DFT results

According to r²SCAN, tetragonal Ta$_{2}$PtBe$_{2}$ in P4/mbm, tetragonal has a unit cell volume (Z = 2) of 131.6 Å³.